{"formula": "PtRh2La", "sg": "R-3m", "xc": "r2SCAN", "width of the energy range where the principal components of Re ε differ in sign [eV]": 0.00, "mean imaginary part of the interband dielectric function from 800 to 2500 nm": 55}
{"formula": "NiMg3Ca", "sg": "Cmmm", "xc": "r2SCAN", "width of the energy range where the principal components of Re ε differ in sign [eV]": 0.00, "mean imaginary part of the interband dielectric function from 800 to 2500 nm": 32}
{"formula": "Ca6Sb3O2", "sg": "I4/mmm", "xc": "r²SCAN+rVV10", "width of the energy range where the principal components of Re ε differ in sign [eV]": 0.00, "mean imaginary part of the interband dielectric function from 800 to 2500 nm": 3.5}
{"formula": "Ga2Ni3Mg", "sg": "P6_3/mmc", "xc": "r2SCAN", "width of the energy range where the principal components of Re ε differ in sign [eV]": 0.00, "mean imaginary part of the interband dielectric function from 800 to 2500 nm": 28}
{"formula": "Rh9Y2Ca", "sg": "R-3m", "xc": "r2SCAN", "width of the energy range where the principal components of Re ε differ in sign [eV]": 0.00, "mean imaginary part of the interband dielectric function from 800 to 2500 nm": 59}
{"formula": "Ag2GaAl", "sg": "C2/c", "xc": "r2SCAN", "width of the energy range where the principal components of Re ε differ in sign [eV]": 0.00, "mean imaginary part of the interband dielectric function from 800 to 2500 nm": 49}
{"formula": "Au4Zn2Sn3", "sg": "C2/m", "xc": "r2SCAN", "width of the energy range where the principal components of Re ε differ in sign [eV]": 0.00, "mean imaginary part of the interband dielectric function from 800 to 2500 nm": 66}
{"formula": "Al6Ga3Ag", "sg": "Cmc2_1", "xc": "r2SCAN", "width of the energy range where the principal components of Re ε differ in sign [eV]": 0.00, "mean imaginary part of the interband dielectric function from 800 to 2500 nm": 126}